Simulation summary

1. K2Se2 (space group P-62m, No. 189): HSE06 with spin–orbit coupling S_undoped(900 K) with DOS scattering -809 μV K⁻¹